We ran r²SCAN on benitoite-type BaO9Si4 and found that its volume V at T = 300 K is 12.39 Å3/atom, its theoretical density at a temperature of 300 K is 3.77 g/cm3, its static bulk modulus B0 is 146 GPa, its bulk modulus (0 K) is 143 GPa, its bulk modulus (300 K) is 142 GPa and its Cp(300 K) is 218 J/(mol K). When tetragonal Ba2MgSr2 (space group I4/mmm) is calculated with r²SCAN, the formation energy relative to the convex hull is 21 meV/atom, the cohesive energy is 1.90 eV per atom, the density of states at the Fermi level is 0.88 per eV per atom, the Sommerfeld parameter γ from the bare DOS at EF is 10.35 mJ/(mol K²) and the density is 2.94 g/cm3. We ran PET-OMat, harmonic, at constant volume, on a structure that the potential relaxed and DFT didn't on FeGaB (space group Cmmm) and found that its lattice specific heat Cv at 298 K (harmonic phonons, ML potential) is 59.4 J/(mol K). We ran r²SCAN on orthorhombic CaMg2Pt (space group Cmcm) and found that its formation energy relative to the convex hull is 0.0 meV/atom, its cohesive energy is 3.47 eV per atom, its density of states at the Fermi level is 0.55 per eV per atom, its Sommerfeld parameter γ from the bare DOS at EF is 5.16 mJ/(mol K²), its density is 5.20 g/cm3 and its SOC-corrected formation energy is -0.659 eV per atom. We ran r²SCAN on monoclinic PSe3Zr3 (space group P21/m) and found that its formation energy relative to the convex hull is 37 meV/atom, its cohesive energy is 5.60 eV per atom, its density of states at the Fermi level is 0.36 per eV per atom, its Sommerfeld parameter γ from the bare DOS at EF is 5.95 mJ/(mol K²) and its density is 5.76 g/cm3. When tetragonal AuBe3Rh2 (space group P4/mmm) is calculated with r²SCAN, the formation energy relative to the convex hull is 12 meV/atom, the cohesive energy is 4.84 eV per atom, the density of states at the Fermi level is 0.19 per eV per atom, the Sommerfeld parameter γ from the bare DOS at EF is 2.70 mJ/(mol K²), the density is 10.58 g/cm3 and the SOC-corrected formation energy is -0.558 eV per atom. In the lab, Ni2Si (orthorhombic, Pnma) shows a density of 7.23 g/cm³. We ran r²SCAN on tetragonal dinickel silicide (Ni2Si) (space group P4/nmm) and found that its formation energy relative to the convex hull is 63 meV/atom, its cohesive energy is 5.12 eV per atom, its density of states at the Fermi level is 0.17 per eV per atom, its Sommerfeld parameter γ from the bare DOS at EF is 1.17 mJ/(mol K²) and its density is 7.17 g/cm3. When TaFeAs (space group Pnma) is calculated with r²SCAN, the formation energy relative to the convex hull is 160 meV/atom, the density of states at the Fermi level is 0.54 per eV per atom, the Sommerfeld parameter γ from the bare DOS at EF is 3.84 mJ/(mol K²), the density is 12.39 g/cm3 and the SOC-corrected formation energy is -0.262 eV per atom.